Calculated properties

With r2SCANh, we obtain for MgCuP (F-43m, #216) a computed direct band gap of 1.779 eV.
With evGW@r2SCAN, we obtain for In4Ga3AlP8 (P-4m2, #115) a computed direct band gap of 2.122 eV.
With r2SCAN0, we obtain for Ir2SbAsSe2 (P21, #4) (-1.5% [001] uniaxial strain) a computed direct band gap of 2.941 eV.
Calculations on PbZn4S4Te (Imm2, #44) with DFT (LDA) yield a computed direct band gap of 0.605 eV.
Calculations on Al3As2Sb (I-4m2) (-3% biaxial strain in the (001) plane) with DD-r2SCANH yield a computed direct band gap of 2.077 eV.
Calculations on CsTl2InBr4 (P2/m, #10) with hybrid DFT (HSE06) yield a computed direct band gap of 2.900 eV.
Calculations on ordered Ga0.5Al0.5As (P2/m, #10) with DFT (r2SCAN) yield a computed direct band gap of 0.426 eV.
Calculations on the BaAg2SiSe2Te2 (100) surface (C2, #5) (3.7 Å thin film) with DFT (r2SCAN) yield a computed direct band gap of 2.235 eV.
Calculations on Fr2NaBiH2F4 (I4/mmm, #139) with r2SCAN+D3(BJ) yield a computed direct band gap of 2.796 eV.
Calculations on anatase TiO2 (+0.75% [100] uniaxial strain) with hybrid DFT (HSE06) yield a computed direct band gap of 3.961 eV. Experimentally, unstrained TiO2 (anatase, I41/amd) has a smallest direct gap of 3.5 eV.
Calculations on Ga2InP2As (Pmm2, #25) with r2SCAN50 yield a computed direct band gap of 3.749 eV.
With hybrid DFT (HSE06), we obtain for Bi2O2Se (Immm, #71) a computed direct band gap of 1.890 eV.
With mBJ, we obtain for ordered Sc0.5Ga0.5N (P3m1, #156) (at 3 GPa) a computed direct band gap of 3.599 eV.
Calculations on RbKCu4Cl4I2 (Pm) (+4.5% biaxial strain in the (100) plane) with DFT (PBEsol) yield a computed direct band gap of 1.992 eV.
Calculations on the (100) surface of LiSrBi (Pnma) (16.2 Å film) with HSEsol (remark: doubtful: the cells may differ in a second way, such as a distortion that only some of them made, so their differences needn't come from the stated change) yield a computed direct band gap of 0.912 eV.
With DD-PBE0, we obtain for Rb2SeBr4 (I4/mmm) a computed direct band gap of 4.380 eV.